Calculated properties

Compound  Space group  System  Method  Remark  Result
orthorhombic NbIBr3  Immm  -  r2SCAN+rVV10  -  average QTAIM atomic volume of Nb 13.6 Å3; average QTAIM atomic volume of I 40.3 Å3; average QTAIM atomic volume of Br 33.6 Å3
Y3Al5O12 garnet  -  Ru on the Y site, in the growth regime where the defect forms most readily  r2SCAN with HSE06 band edges  -  defect formation energy E^f for a mid-gap Fermi level 2.33 eV
Cd5MgS4Se2  P-3m1  -  DFT (r2SCAN)  -  formation energy -0.86 eV atom⁻¹
CrSnMoO6  P42nm  at 600 K  r2SCAN+U  -  phonon frequency below which 50% of the heat is carried for a grain size of 100 nm 107 cm-1; phonon frequency below which 90% of the heat is carried for a grain size of 100 nm 275 cm-1
monoclinic PdPb2Br6  P21/c  -  r2SCAN+rVV10  -  specific heat c_v at 298 K 0.219 kJ/(kg K)
tetragonal LaSbTe  I4/mmm  -  r2SCAN+rVV10  -  Re(ε) at 633 nm 3.9; imaginary part of the relative permittivity at 633 nm 4.2
monoclinic RuPSe  P21/c  biaxially strained by +2.25% in the (001) plane, cell otherwise fixed  BLYP  doubtful: the gap is so narrow that the bands may be crossed or inverted  theoretical minimum direct band gap 0.532 eV
trigonal Cd3Mg3Se5Te  P3m1  under uniaxial strain of -1.6% in the [0001] direction  hybrid DFT (HSE06)  -  theoretical minimum direct band gap 1.444 eV; total energy per atom referenced to zero strain 1.247 meV/atom; σ (uniaxial, tension positive) -0.856 GPa
MgAl2Te3Se  P1  -  DFT (r2SCAN)  -  powder SHG coefficient 19.7 pm/V; largest nonlinear optical coefficient d with fundamental and second harmonic polarised in the same direction 31.9 pm/V; Miller's delta 0.154 pm/V
monoclinic zirconium(IV) oxide  -  N on the O site adjacent to Ga on the Zr site  PBE0  the host may rearrange around N_O(+3)  complex binding energy for (Ga_Zr-N_O)⁺² from Ga_Zr⁻¹ + N_O⁺³ (energy released on pairing) 2.78 eV
monoclinic RhLa5  C2/m  -  DFT (r2SCAN)  -  incompressibility 26 GPa
Ge4SbTe5  Immm  121Sb Mössbauer spectrum  r2SCAN+rVV10  -  isomeric shift of Sb referred to InSb -4.87 mm/s; signed quadrupole coupling constant (QCC) of Sb 3.67 mm/s; zz component of the Sb electric-field-gradient tensor in its principal axis system -8.37 ×10²¹ V/m²; antimony electric field gradient (EFG) asymmetry parameter 0.45
orthorhombic SbTe  Imm2  -  r2SCAN+rVV10  -  orbital-resolved DOS at E_F for Sb 5s (eV⁻¹ per Sb atom) 0.006; orbital-resolved DOS at E_F for Sb 5p (eV⁻¹ per Sb atom) 0.034; orbital-resolved DOS at E_F for Te 5s (eV⁻¹ per Te atom) 0.002; orbital-resolved DOS at E_F for Te 5p (eV⁻¹ per Te atom) 0.034
Bi2TeO5  P21/c  -  DFT (r2SCAN)  -  zz component of the Te electric-field-gradient tensor in its principal axis system -41.0 ×10²¹ V/m²; tellurium electric field gradient (EFG) asymmetry parameter 0.16
monoclinic GaCdAgTe3  Cm  n-type conduction  r2SCAN with spin–orbit coupling  The undoped crystal's own electrons and holes change the coefficient by 10 μV/K or more up to 10¹⁸ per cm³ at 600 K and up to 10¹⁹ at 900 K, and the second set's often at heavier doping and lower temperature too. Those values hang on the gap, and on giving electrons and holes the same relaxation time. r2SCAN usually makes a gap too narrow. HSE06 gives these bands a gap of 0.61 eV  peak relaxation-time-normalized power factor at 300 K 6.4 ×10¹⁰ W/(m K² s); peak relaxation-time-normalized power factor at 600 K 19 ×10¹⁰ W/(m K² s); peak relaxation-time-normalized power factor at 900 K 33 ×10¹⁰ W/(m K² s)
tetragonal Al5AuNi4  P4/mmm  -  DFT (r2SCAN)  -  density of states at the Fermi level 0.34 per eV per atom